{"formula": "C6H7ClINO4", "sg": "P-1", "xc": "r2SCAN+rVV10", "electron effective mass m* [m0]": 4.40}
{"formula": "ordered PbCd0.5Hg0.5Se2", "sg": "I-42m", "xc": "GGA-PBEsol", "electron effective mass m* [m0]": 0.25}
{"formula": "SrGe6N8", "sg": "Imm2", "xc": "r²SCAN", "electron effective mass m* [m0]": 0.99}
{"formula": "CsCF5", "sg": "Amm2", "xc": "r²SCAN", "electron effective mass m* [m0]": 0.61}
{"formula": "LaY2Cu3O6", "sg": "C2/m", "xc": "SOGGA", "remark": "doubtful", "electron effective mass m* [m0]": 0.73}
{"formula": "SrV2O6", "sg": "C2/m", "xc": "GGA-PBEsol", "remark": "doubtful", "electron effective mass m* [m0]": 1.76}
{"formula": "SnGeO3", "sg": "Cmcm", "xc": "optB88-vdW", "remark": "doubtful: it relaxed to a cell whose proportions differ from the given one's by over 8%", "electron effective mass m* [m0]": 0.63}
{"formula": "Mg2CdSeS2", "sg": "Cmc21", "xc": "r2SCAN+rVV10", "electron effective mass m* [m0]": 0.25}
{"formula": "ZrSnBr6", "sg": "C2/m", "xc": "r2SCAN+rVV10", "electron effective mass m* [m0]": 1.40}
{"formula": "Ag2(NO3)Cl", "sg": "Pnma", "xc": "r²SCAN", "electron effective mass m* [m0]": 1.40}
{"formula": "ordered Al0.4Ga0.6P0.4As0.6", "sg": "Cm", "xc": "r2SCAN+D3(BJ)", "remark": "doubtful", "electron effective mass m* [m0]": 0.34}
{"formula": "C9H16B10N2", "sg": "P-1", "xc": "r2SCAN+rVV10", "electron effective mass m* [m0]": 3.30}
{"formula": "Cu2O", "sg": "Pn-3m", "case": "+2.25% shear strain between [110] and [001]", "xc": "GGA-PBEsol", "electron effective mass m* [m0]": 0.97, "measured": "unstrained Cu2O (Pn-3m): electron mass = 0.96 m_e"}
{"formula": "Rh2O3(III)-type In2O3", "xc": "r²SCAN", "electron effective mass m* [m0]": 0.19, "measured": "In2O3 (cubic, Ia-3): electron mass = 0.3 m_e"}
{"formula": "Na6SnS4", "sg": "P63mc", "xc": "GGA-PBEsol", "electron effective mass m* [m0]": 0.43}
{"formula": "MnFeV4O12", "sg": "C2", "xc": "r2SCAN+U", "electron effective mass m* [m0]": 5.10}
{"formula": "NaNpP2O7", "sg": "C2", "xc": "r²SCAN", "electron effective mass m* [m0]": 16.00}
{"formula": "Mg(N3)2·6H2O", "sg": "Fmmm", "xc": "r2SCAN+rVV10", "electron effective mass m* [m0]": 2.00}
{"formula": "ordered HfGe0.5Si0.5O4", "sg": "P-4m2", "xc": "LDA", "electron effective mass m* [m0]": 0.61}
{"formula": "RbInSiO4", "sg": "P31c", "xc": "r²SCAN", "electron effective mass m* [m0]": 0.49}
{"formula": "C8H8OS", "sg": "P21/c", "xc": "r2SCAN+rVV10", "electron effective mass m* [m0]": 6.80}
{"formula": "Pr3RuO7", "sg": "Amm2", "xc": "r²SCAN", "electron effective mass m* [m0]": 2.10}
{"formula": "MgSnAs2", "sg": "Pna21", "xc": "r²SCAN", "electron effective mass m* [m0]": 0.10}
{"formula": "Pb2Hg2SSe3", "sg": "P3m1", "xc": "mTASK", "electron effective mass m* [m0]": 0.22}